Simulation summary

1. Cu$_{3}$Zr$_{5}$Te$_{12}$ in No. 164: r²SCAN reflectivity at 58.4 nm (TDDFT) 3.1 %, reflectivity at 30.4 nm (TDDFT) 0.44 %, absorption length at 58.4 nm (TDDFT) 38.5 nm, absorption length at 30.4 nm (TDDFT) 20.2 nm
2. KBr$_{3}$ in No. 62: r²SCAN reflectivity at 58.4 nm (TDDFT) 4.9 %, reflectivity at 30.4 nm (TDDFT) 0.49 %, absorption length at 58.4 nm (TDDFT) 12.9 nm, absorption length at 30.4 nm (TDDFT) 83.6 nm, 1/e absorption depth at 30.4 nm normalised to that at 58.4 nm 6.5